Calculated properties

monoclinic La6 Pt1 S5 (space group C2/m, no. 12) | r²SCAN+rVV10 | worst-axis resistivity scaling figure of merit ρ0 × λ: 51.7 ×10⁻¹⁶ Ω m²
orthorhombic Ga2 Pt1 Ti1 (space group Cmcm, no. 63) | r2SCAN | worst-axis resistivity scaling figure of merit ρ0 × λ: 22.0 ×10⁻¹⁶ Ω m² | spin polarization of the current: 6 %
tetragonal Ca1 Ru2 Si2 Sr1 (space group P4mm, no. 99) | r2SCAN | worst-axis resistivity scaling figure of merit ρ0 × λ: 79.4 ×10⁻¹⁶ Ω m²
rhombohedral V6 Zn7 (space group R-3m, no. 166) | r2SCAN | worst-axis resistivity scaling figure of merit ρ0 × λ: 39.2 ×10⁻¹⁶ Ω m²
orthorhombic Au3 Ca2 Zn1 (space group Pmm2, no. 25) | r2SCAN | worst-axis resistivity scaling figure of merit ρ0 × λ: 18.6 ×10⁻¹⁶ Ω m²
orthorhombic Mg8 Sr3 Zn3 (space group Immm, no. 71) | r2SCAN | worst-axis resistivity scaling figure of merit ρ0 × λ: 24.9 ×10⁻¹⁶ Ω m²
monoclinic Nb2 Pt5 Rh5 (space group C2/m, no. 12) | r2SCAN | worst-axis resistivity scaling figure of merit ρ0 × λ: 17.3 ×10⁻¹⁶ Ω m²
BaAu4Ge2 (space group C2/m) | r2SCAN | worst-axis resistivity scaling figure of merit ρ0 × λ: 45.0 ×10⁻¹⁶ Ω m²
orthorhombic Co1 Fe2 Ir3 (space group Cmmm, no. 65) | r2SCAN | worst-axis resistivity scaling figure of merit ρ0 × λ: 45.0 ×10⁻¹⁶ Ω m²
monoclinic Ag2 Au1 Sr8 (space group C2/m, no. 12) | r2SCAN | worst-axis resistivity scaling figure of merit ρ0 × λ: 41.6 ×10⁻¹⁶ Ω m²
monoclinic In1 Nb2 Pd8 (space group C2/m, no. 12) | r2SCAN | worst-axis resistivity scaling figure of merit ρ0 × λ: 26.2 ×10⁻¹⁶ Ω m²
monoclinic Rh3 Zn7 (space group C2/m, no. 12) | r2SCAN | worst-axis resistivity scaling figure of merit ρ0 × λ: 22.7 ×10⁻¹⁶ Ω m²
Ba6SeS3Br2 (space group C2/m) | r²SCAN+rVV10 | worst-axis resistivity scaling figure of merit ρ0 × λ: 33.4 ×10⁻¹⁶ Ω m²
orthorhombic Ga2 Pd2 Pt1 Rh1 (space group Pmc2₁, no. 26) | r2SCAN | worst-axis resistivity scaling figure of merit ρ0 × λ: 26.1 ×10⁻¹⁶ Ω m²
monoclinic Mn1 Ni1 Si2 (space group P2₁, no. 4) | r2SCAN | worst-axis resistivity scaling figure of merit ρ0 × λ: 134 ×10⁻¹⁶ Ω m²
tetragonal Au1 Cu2 Sc3 (space group P4/mmm, no. 123) | r2SCAN | worst-axis resistivity scaling figure of merit ρ0 × λ: 15.8 ×10⁻¹⁶ Ω m²
tetragonal Mn2 Ta1 Ti1 (space group P4/mmm, no. 123) | r2SCAN | worst-axis resistivity scaling figure of merit ρ0 × λ: 10.2 ×10⁻¹⁶ Ω m² | spin polarization of the current: -25 %
Sr2Ni3AuSb4 (space group P-4m2) | r2SCAN | worst-axis resistivity scaling figure of merit ρ0 × λ: 26.4 ×10⁻¹⁶ Ω m²
orthorhombic Nb1 Ta1 Zn1 (space group Cmme, no. 67) | r2SCAN | worst-axis resistivity scaling figure of merit ρ0 × λ: 20.5 ×10⁻¹⁶ Ω m²
tetragonal Ga3 La2 Pd4 Sc1 (space group P-4m2, no. 115) | r2SCAN | worst-axis resistivity scaling figure of merit ρ0 × λ: 68.3 ×10⁻¹⁶ Ω m²
Sr2AuAl7 (space group P-4m2) | r2SCAN | worst-axis resistivity scaling figure of merit ρ0 × λ: 103 ×10⁻¹⁶ Ω m²
orthorhombic In4 Mg1 Sr1 (space group Immm, no. 71) | r2SCAN | worst-axis resistivity scaling figure of merit ρ0 × λ: 25.0 ×10⁻¹⁶ Ω m²
tetragonal Al2 Ga1 Ni9 (space group P4/mmm, no. 123) | r2SCAN | worst-axis resistivity scaling figure of merit ρ0 × λ: 14.1 ×10⁻¹⁶ Ω m² | spin polarization of the current: 4 %
monoclinic Au2 Mn2 Pd2 Pt1 (space group C2/m, no. 12) | r2SCAN | worst-axis resistivity scaling figure of merit ρ0 × λ: 26.5 ×10⁻¹⁶ Ω m²
hexagonal Co1 In3 Sn2 Y3 (space group P-62m, no. 189) | r2SCAN | worst-axis resistivity scaling figure of merit ρ0 × λ: 47.0 ×10⁻¹⁶ Ω m²
tetragonal Ru3 Ta1 V2 (space group P4/mmm, no. 123) | r2SCAN | worst-axis resistivity scaling figure of merit ρ0 × λ: 29.0 ×10⁻¹⁶ Ω m²
monoclinic Cr1 Se6 Ti2 (space group C2/m, no. 12) | r²SCAN+rVV10 | worst-axis resistivity scaling figure of merit ρ0 × λ: 103 ×10⁻¹⁶ Ω m² | spin polarization of the current: -9 %
tetragonal Au2 Fe1 Rh1 (space group P4mm, no. 99) | r2SCAN | worst-axis resistivity scaling figure of merit ρ0 × λ: 14.2 ×10⁻¹⁶ Ω m² | spin polarization of the current: 50 %
La4MgRu2 (space group P1) | r2SCAN | worst-axis resistivity scaling figure of merit ρ0 × λ: 61.6 ×10⁻¹⁶ Ω m²
monoclinic As1 Ga2 Pd8 (space group C2/m, no. 12) | r2SCAN | worst-axis resistivity scaling figure of merit ρ0 × λ: 25.9 ×10⁻¹⁶ Ω m²
tetragonal Au3 Mg4 Sr2 Zn1 (space group P-4m2, no. 115) | r2SCAN | worst-axis resistivity scaling figure of merit ρ0 × λ: 25.2 ×10⁻¹⁶ Ω m²
tetragonal Ir1 Mn1 Ni2 (space group I-4m2, no. 119) | r2SCAN | worst-axis resistivity scaling figure of merit ρ0 × λ: 19.3 ×10⁻¹⁶ Ω m²